First-principles data

Task: estimate the DFT-r2SCAN result for Au6Pd6Ba (space group #71).
Answer: absorption of a small sphere in water (400 to 700 nm) 21 μm²/μm³ and absorption of a small sphere in water (700 to 1350 nm) 6.0 μm²/μm³

Task: estimate the DFT-r2SCAN result for Zn2Au3Ta (space group #123).
Answer: absorption of a small sphere in water (400 to 700 nm) 20 μm²/μm³ and absorption of a small sphere in water (700 to 1350 nm) 2.9 μm²/μm³

Q: What does DFT-r2SCAN give for ordered ScMg0.5Zn0.5Rh2 (space group #166)?
A: The absorption of a small sphere in water (400 to 700 nm) is 20 μm²/μm³ and the absorption of a small sphere in water (700 to 1350 nm) is 6.0 μm²/μm³.

Q: What does DFT-r2SCAN give for Zn3La2Si6 (space group #63)?
A: The absorption of a small sphere in water (400 to 700 nm) is 8.3 μm²/μm³ and the absorption of a small sphere in water (700 to 1350 nm) is 2.9 μm²/μm³.

Task: estimate the r²SCAN+rVV10 result for Zr4CaSe8 (space group #166).
Answer: absorption of a small sphere in water (400 to 700 nm) 15 μm²/μm³ and absorption of a small sphere in water (700 to 1350 nm) 8.6 μm²/μm³

Task: estimate the DFT-r2SCAN result for Al2Au3Cu2 (space group #12).
Answer: absorption of a small sphere in water (400 to 700 nm) 19 μm²/μm³ and absorption of a small sphere in water (700 to 1350 nm) 3.1 μm²/μm³